DFT results

* BaSr2S3 (C2/c, monoclinic): r²SCAN+D3(BJ)+SOC unit cell volume (24 atoms) 695.7 Å³
* Cs2SiP2 (Ibam, orthorhombic): r²SCANh unit cell volume (20 atoms) 666.0 Å³
* MgMo2O7 (R-3, rhombohedral): DFT-r2SCAN unit cell volume (hexagonal axes, 30 atoms) 569.4 Å³
* Nd3SbO3 (C2/m, monoclinic): r²SCAN+rVV10 unit cell volume 581.3 Å³, number of atoms in the cell 28, volume per atom 20.76 Å³
* Cr3Co4Ge2 (P-3m1): DFT-HSE06 (remark: doubtful: the cell isn't fully relaxed) unit cell volume (9 atoms) 105.5 Å³, volume per atom 11.72 Å³
* Ca5Au3 (I4/mcm): DFT-PBE unit cell volume (Z = 4) 905.6 Å³
* RbCuMnTe2 (F222): DFT-PBEsol unit cell volume 551.6 Å³, number of atoms in the cell 20, volume per atom 27.58 Å³
* Ni21Cd5In9Sb7 (P3, trigonal): DFT-r2SCAN unit cell volume (42 atoms) 645.1 Å³